Simulation summary

| Formula | Space group | Case | Theory | Remark | Result |
|---|---|---|---|---|---|
| Au6Ge2Bi | C2/m | - | r2SCAN | - | colour CIELAB (L*) 90; colour CIELAB (a*) 0.00; colour CIELAB (b*) 1; colour CIELAB (C*) 2 |
| TbRbS2 | R-3m | 300 K | r²SCAN+rVV10 | - | median free path (heat carriers) 27 nm; median speed (heat carriers) 2.0 km/s; median lifetime (heat carriers) 13 ps |
| Rb3PuF6 | P21/c | - | r²SCAN+U | - | electrons per atom (filled shells, Rb 4p) 6.0; band centre from the valence band top (filled shells, Rb 4p) -11.18 eV; electrons per atom (filled shells, Pu 6d) 1.0; band centre from the valence band top (filled shells, Pu 6d) -5.50 eV; electrons per atom (filled shells, Pu 5f) 5.2; band centre from the valence band top (filled shells, Pu 5f) -0.38 eV |
| crystalline V3AlN4 on amorphous Al2O3 | - | - | r²SCAN with HSE06 band edges | a learned potential made the glass; doubtful | hole barrier 4.928 eV |